First-principles data

| formula | space group | theory | real part of the dielectric function at 633 nm | imaginary permittivity ε″ at 633 nm |
|---|---|---|---|---|
| AuFeSn2 | P-3m1, trigonal | DFT-r2SCAN | -8.9 | 27 |